When YPt2In (P6_3/mmc) is calculated with r2SCAN, the mean on-site interatomic force constant (IFC) for Y is 107 N/m, the mean on-site interatomic force constant (IFC) for Pt is 104 N/m and the mean on-site interatomic force constant (IFC) for In is 134 N/m.